[r²SCAN] intermetallic ScMo3 (Pm-3n): conventional cell volume = 133.9 Å³, number of formula units Z = 2, volume per atom = 16.74 Å³
[r²SCAN] Mg3Au4Ga2 (C2/m): conventional cell volume = 324.9 Å³, number of atoms in the cell = 18
[PET-OMAD-S (machine-learned potential)] In2Ga2AlAs5 (Imm2): cell volume (20 atoms) = 496.7 Å³
[PBEsol] Zr2AlSi2 (C2/c): conventional cell volume (Z = 4) = 334.0 Å³
[r²SCAN] MnRhPdGa (P21/m): unit cell volume (16 atoms) = 225.8 Å³
[r²SCAN] LiFe2Co2P12 (lithium iron cobalt phosphide) (C2/m): cell volume V = 461.0 Å³, number of formula units Z = 2
[r²SCAN] Al5GaIn2P6Sb2 (Cm): cell volume = 763.0 Å³, number of formula units Z = 2
[PBEsol] BeNi (Pm-3m): cell volume = 17.25 Å³, number of atoms in the cell = 2
[r²SCAN+D3(BJ)-ATM] Hf4Pd3Au (Pm): cell volume = 149.6 Å³, number of atoms in the cell = 8
[r²SCAN] AuBGe2O6 (Pnna): conventional cell volume = 638.0 Å³, number of atoms in the cell = 40
[PBEsol] YCoSi (yttrium cobalt silicide) (P4/nmm): cell volume V (Z = 2) = 101.1 Å³, volume per atom = 16.85 Å³
[r²SCAN] KMg4O12P3 (Pnnm): volume of the unit cell (80 atoms) = 964.0 Å³